Calculated properties

According to HISS, Mn$_{2}$CoIn (#216) (remark: not the ground state; doubtful) has a cell volume V (Z = 4) of 282.3 Å³ and a volume per atom of 17.64 Å³.
According to r2SCAN+rVV10, BaLa2ZnTeSe4 (I4/mcm) has a cell volume V of 1018 Å³ and a number of formula units Z of 4.
At the r2SCAN level, LaAu$_{5}$ (#191) shows a cell volume V of 126.6 Å³ and a number of formula units Z of 1.
At the PBEsol level, Zr$_{3}$Pt$_{2}$RuZn$_{3}$ (#189) shows a cell volume V (9 atoms) of 150.1 Å³.
At the r2SCAN level, Mg8TiHg7 (P4/mmm) shows a cell volume V (Z = 1) of 323.8 Å³ and a volume per atom of 20.24 Å³.
According to r2SCAN, TiNi$_{15}$Cu$_{14}$H$_{16}$ (#1) has a cell volume V (46 atoms) of 366.2 Å³ and a volume per atom of 7.960 Å³.
According to r2SCAN, Sn$_{3}$Si$_{3}$N$_{8}$ (#5) has a cell volume V of 338.6 Å³ and a number of formula units Z of 2.
At the LDA level, CuNbF6 (Fm-3m) shows a cell volume V (32 atoms) of 510.3 Å³ and a volume per atom of 15.95 Å³.